{"formula": "MgFeCr4O8", "sg": "Cm", "xc": "r2SCAN+U", "elastic modulus c11 [GPa]": 293, "elastic modulus c12 [GPa]": 138, "elastic modulus c13 [GPa]": 130, "elastic modulus c22 [GPa]": 310, "elastic modulus c23 [GPa]": 128, "elastic modulus c33 [GPa]": 319}
{"formula": "Rb4TlCl5", "sg": "I4/m", "xc": "r2SCAN+rVV10", "elastic modulus c11 [GPa]": 42.4, "elastic modulus c12 [GPa]": 11.8, "elastic modulus c13 [GPa]": 5.3, "elastic modulus c33 [GPa]": 48.6, "elastic modulus c44 [GPa]": 3.8, "elastic modulus c66 [GPa]": 10.2}
{"formula": "RaBi2O6", "sg": "P-31m", "xc": "r2SCAN", "elastic modulus c11 [GPa]": 154, "elastic modulus c12 [GPa]": 83.2, "elastic modulus c13 [GPa]": 42.8, "elastic modulus c33 [GPa]": 81.9, "elastic modulus c44 [GPa]": 28.9, "elastic modulus c15 [GPa]": 12.8}
{"formula": "MgPt2Ga", "sg": "P4/mmm", "xc": "r2SCAN", "elastic modulus c11 [GPa]": 255, "elastic modulus c12 [GPa]": 145, "elastic modulus c13 [GPa]": 126, "elastic modulus c33 [GPa]": 240, "elastic modulus c44 [GPa]": 71.1, "elastic modulus c66 [GPa]": 128}
{"formula": "Rb2LiVS4", "sg": "Fddd", "xc": "r2SCAN+rVV10", "elastic modulus c44 [GPa]": 6.6, "elastic modulus c55 [GPa]": 7.1, "elastic modulus c66 [GPa]": 12.0}
{"formula": "ordered Sr2.5Ca0.5As2", "sg": "Immm", "xc": "r2SCAN+rVV10", "elastic modulus c44 [GPa]": 8.6, "elastic modulus c55 [GPa]": 12.3, "elastic modulus c66 [GPa]": 21.7}
{"formula": "Li6Be3(BO3)4", "sg": "P-1", "xc": "r2SCAN", "elastic modulus c44 [GPa]": 59.3, "elastic modulus c55 [GPa]": 86.2, "elastic modulus c66 [GPa]": 54.1, "elastic modulus c14 [GPa]": -12.7, "elastic modulus c15 [GPa]": 4.5, "elastic modulus c16 [GPa]": 7.7}
{"formula": "Ba2NiRhZn6", "sg": "R-3m", "xc": "r2SCAN", "elastic modulus c11 [GPa]": 96.7, "elastic modulus c12 [GPa]": 36.9, "elastic modulus c13 [GPa]": 47.1, "elastic modulus c33 [GPa]": 73.0, "elastic modulus c44 [GPa]": 37.6, "elastic modulus c14 [GPa]": -24.0}